DFT results

* Au5Ba3 in Cmcm: r2SCAN N(E_F) 0.38 per eV per atom
* LaCa3 in R-3m: r2SCAN N(E_F) 0.92 per eV per atom
* Ag2Au5Zn5 in C2/m: r2SCAN N(E_F) 0.26 per eV per atom
* AlPdO2 in R-3m: r2SCAN N(E_F) 0.11 per eV per atom